FeOF in P42/m / r²SCAN+U and HSE06 / strongest infrared line: 446 cm-1 / strongest infrared line's intensity: 647 km/mol / total infrared intensity: 1948 km/mol / highest polar longitudinal frequency: 753 cm-1
ZnSb2 (zinc antimonide) in P2_1/c / r²SCAN+rVV10 and r²SCAN / strongest infrared line: 184 cm-1 / strongest infrared line's intensity: 19.3 km/mol / total infrared intensity: 130 km/mol / highest polar longitudinal frequency: 222 cm-1
BOS in P1 / r²SCAN+rVV10 and r²SCAN / strongest infrared line: 1258 cm-1 / strongest infrared line's intensity: 1314 km/mol / total infrared intensity: 2135 km/mol / highest polar longitudinal frequency: 1358 cm-1
Tl2PbCu(NO2)6 in Fmmm / r²SCAN and HSE06 / strongest infrared line: 1267 cm-1 / strongest infrared line's intensity: 2401 km/mol / total infrared intensity: 9864 km/mol / highest polar longitudinal frequency: 1386 cm-1
Y3VO5(OH)3 in P2_1/m / r²SCAN+U and HSE06 / strongest infrared line: 548 cm-1 / strongest infrared line's intensity: 1071 km/mol / total infrared intensity: 10627 km/mol / highest polar longitudinal frequency: 3762 cm-1
La3ZnAlS7 (lanthanum zinc aluminum sulfide) in P6_3 / r2SCAN / strongest infrared line: 229 cm-1 / strongest infrared line's intensity: 1565 km/mol / total infrared intensity: 5719 km/mol / highest polar longitudinal frequency: 487 cm-1
SrV2O6 in C222 / r2SCAN / strongest infrared line: 711 cm-1 / strongest infrared line's intensity: 1729 km/mol / total infrared intensity: 8176 km/mol / highest polar longitudinal frequency: 1043 cm-1
CaTi2WO8 (calcium titanium tungsten oxide) in C2/m / r2SCAN / strongest infrared line: 181 cm-1 / strongest infrared line's intensity: 3809 km/mol / total infrared intensity: 24170 km/mol / highest polar longitudinal frequency: 854 cm-1
AgSc(SeO4)2 in C2/m / r2SCAN / strongest infrared line: 786 cm-1 / strongest infrared line's intensity: 2011 km/mol / total infrared intensity: 8041 km/mol / highest polar longitudinal frequency: 964 cm-1
Er3CuSiS7 in P6_3 / r2SCAN / strongest infrared line: 260 cm-1 / strongest infrared line's intensity: 1108 km/mol / total infrared intensity: 4893 km/mol / highest polar longitudinal frequency: 572 cm-1
Ag2Ga2GeO6 in C2/m / r2SCAN / strongest infrared line: 384 cm-1 / strongest infrared line's intensity: 2053 km/mol / total infrared intensity: 6046 km/mol / highest polar longitudinal frequency: 705 cm-1
intermetallic SrMg2Bi2 in P-3m1 / r²SCAN+rVV10 and r²SCAN / strongest infrared line: 200 cm-1 / strongest infrared line's intensity: 658 km/mol / total infrared intensity: 1158 km/mol / highest polar longitudinal frequency: 247 cm-1
AgSb2F11 in I4/mcm / r2SCAN / strongest infrared line: 655 cm-1 / strongest infrared line's intensity: 610 km/mol / total infrared intensity: 2617 km/mol / highest polar longitudinal frequency: 709 cm-1
Cs4Fe2O5 (cesium iron oxide) in C2/c / r²SCAN+U and HSE06 / strongest infrared line: 628 cm-1 / strongest infrared line's intensity: 1245 km/mol / total infrared intensity: 5097 km/mol / highest polar longitudinal frequency: 735 cm-1
Tl3SbS3 in R3m / r²SCAN+rVV10 and r²SCAN / strongest infrared line: 168 cm-1 / strongest infrared line's intensity: 1205 km/mol / total infrared intensity: 2908 km/mol / highest polar longitudinal frequency: 332 cm-1
NaSi3BO8 in P-1 / r2SCAN / strongest infrared line: 966 cm-1 / strongest infrared line's intensity: 2003 km/mol / total infrared intensity: 10278 km/mol / highest polar longitudinal frequency: 1252 cm-1